Computed values

## GeVSe3 (P-1)
r2SCAN+rVV10 results
Ge-site Vzz: -7.67 ×10²¹ V/m²
asymmetry parameter η of the Ge EFG tensor: 0.09
unsigned quadrupole coupling constant (QCC) of Ge: 36.3 MHz
highest-frequency Ge NQR line: 6.05 MHz
V-site Vzz: 5.58 ×10²¹ V/m²
asymmetry parameter η of the V EFG tensor: 0.26

## HoOBr (P4/nmm)
r2SCAN+rVV10 results
remark: 4f moments left out
total magnetic moment per atom: 0.00 Bohr magnetons per atom

## Cs₃KLi₂(PO₄)₂ (P2₁/m)
r²SCAN results
calculated electronic band gap: 4.86 eV

## Rb2U2O7 (P21/c)
r²SCAN results
r2SCAN-calculated gap in the absence of spin-orbit effects: 2.09 eV